Calculated properties

r2SCAN with HSE06 band edges run on BaGeTeO6 [P-6c2], nickel incorporated on the tellurium sublattice (remark: further charges may be stable) finished: spectral width of the emission at T = 300 K (h⁺ capture, initial q = -2) = 0.51 eV
r2SCAN with HSE06 band edges run on strontium orthogermanate (Sr2GeO4) [P2_1/c], vanadium incorporated on the germanium sublattice finished: spectral width of the emission at T = 300 K (h⁺ capture, initial q = 0) = 0.77 eV
r2SCAN with HSE06 band edges run on h-yttrium indium oxide, magnesium incorporated on the yttrium sublattice, Wyckoff position 2a (0, 0, 0) finished: emission linewidth at 300 K for electron capture by the 0 charge state = 0.59 eV
r2SCAN with HSE06 band edges run on alpha-aluminum oxide, manganese incorporated on the aluminum sublattice (remark: further charges may be stable) finished: spectral width of the emission at T = 300 K (h⁺ capture, initial q = -1) = 0.82 eV
r2SCAN with HSE06 band edges run on WMg3O6 [R-3], vacancy on the magnesium sublattice finished: emission linewidth at 300 K for electron capture by the -1 charge state = 0.78 eV
r2SCAN with HSE06 band edges run on Pb5ZrTi4O15 [Cmm2], O vacancy, site 2b at 0 0.5 0.89 (remark: further charges may be stable) finished: spectral width of the emission at T = 300 K (h⁺ capture, initial q = +1) = 0.51 eV
r2SCAN with HSE06 band edges run on AlCu2BS4 [I-4], vacancy on the sulfur sublattice finished: spectral width of the emission at T = 300 K (h⁺ capture, initial q = -1) = 0.31 eV
r2SCAN with HSE06 band edges run on Zr6SrO2F22 [P6_3mc], chlorine incorporated on the oxygen sublattice, 2b site (1/3, 2/3, 0.35) (remark: The perfect crystal gains by a distortion that a defect or a carrier set off in another calculation, so it is probably unstable at 0 K, and these numbers are for the undistorted form) finished: spectral width of the emission at T = 300 K (h⁺ capture, initial q = 0) = 0.76 eV
r2SCAN+rVV10 with HSE06 band edges run on NbS4 [C2/c], phosphorus incorporated on the sulfur sublattice, frac. coords [0.25, 0.44, 0.56], Wyckoff symbol 8f finished: emission linewidth at 300 K for electron capture by the 0 charge state = 0.22 eV
r2SCAN with HSE06 band edges run on Ba2HoB2O6Cl [P2_1/m], vacancy on the chlorine sublattice finished: spectral width of the emission at T = 300 K (h⁺ capture, initial q = 0) = 0.56 eV
r2SCAN with HSE06 band edges run on Sr6YAlB6O18 [R-3], zirconium incorporated on the yttrium sublattice finished: spectral width of the emission at T = 300 K (h⁺ capture, initial q = 0) = 0.81 eV
r2SCAN with HSE06 band edges run on barium zinc niobate (Ba3ZnNb2O9) [P-3m1], vacancy on the barium sublattice, 2d (1/3, 2/3, z) with z = 0.34 (remark: further charges may be stable) finished: emission linewidth at 300 K for electron capture by the +3 charge state = 0.68 eV
DFT-HSE06 run on rutile magnesium fluoride, vacancy on the fluorine sublattice finished: spectral width of the emission at T = 300 K (h⁺ capture, initial q = 0) = 0.90 eV
DFT-HSE06 run on barium tetragermanate (BaGe4O9) [P321], aluminum incorporated on the germanium sublattice, Wyckoff position 1a (0, 0, 0) (remark: The perfect crystal gains by a distortion that a defect or a carrier set off in another calculation, so it is probably unstable at 0 K, and these numbers are for the undistorted form) finished: emission linewidth at 300 K for electron capture by the 0 charge state = 0.75 eV
r2SCAN+rVV10 with HSE06 band edges run on rubidium tetrabromoaurate (RbAuBr4) [P2_1/c], fluorine incorporated on the bromine sublattice, 4e site (0.11, 0.01, 0.38) finished: emission linewidth at 300 K for electron capture by the +1 charge state = 0.40 eV
r2SCAN with HSE06 band edges run on triclinic W2La2O9, nitrogen incorporated on the oxygen sublattice, Wyckoff site 2i, x = 0.49, y = 0.15, z = 0.72 (remark: further charges may be stable) finished: emission linewidth at 300 K for electron capture by the 0 charge state = 0.71 eV
DFT-HSE06 run on corundum-type Ta2Mg4O9, vacancy on the oxygen sublattice, 6f site at (0.29, 0, 0.25) (remark: further charges may be stable) finished: spectral width of the emission at T = 300 K (h⁺ capture, initial q = +1) = 0.73 eV
DFT-HSE06 run on 2H-tungsten disulfide [P6_3/mmc], ruthenium interstitial defect finished: emission linewidth at 300 K for electron capture by the +1 charge state = 0.21 eV
r2SCAN with HSE06 band edges run on Sr3CoC3N3 [P6_3/m], vacancy on the nitrogen sublattice finished: emission linewidth at 300 K for electron capture by the +1 charge state = 0.47 eV
DFT-HSE06 run on scheelite-type CaMoO4 [I41/a], Mn on Mo's site (remark: further charges may be stable) finished: emission linewidth at 300 K for electron capture by the 0 charge state = 0.74 eV
DFT-HSE06 run on 3C-SiC [F-43m], interstitial Co finished: spectral width of the emission at T = 300 K (h⁺ capture, initial q = 0) = 0.46 eV
r2SCAN with HSE06 band edges run on double perovskite CaBa2TeO6, fluorine incorporated on the oxygen sublattice finished: spectral width of the emission at T = 300 K (h⁺ capture, initial q = -1) = 0.76 eV
r2SCAN with HSE06 band edges run on LaHPo [P-6m2], vacancy on the polonium sublattice (remark: further charges may be stable) finished: emission linewidth at 300 K for electron capture by the +2 charge state = 0.27 eV
r2SCAN with HSE06 band edges run on IrSbTe [P2_13], vacancy on the tellurium sublattice (remark: further charges may be stable) finished: emission linewidth at 300 K for electron capture by the +1 charge state = 0.19 eV